First-principles data

Zr3SeS(001) surface [#129] by r²SCAN+D4 -> E_surf 0.18 J/m²